Calculated properties

Formula  Symmetry  Method  Bulk modulus of elasticity [GPa]
Rb<sub>8</sub>Tl<sub>11</sub>  R-3c, no. 167  r²SCAN  10.5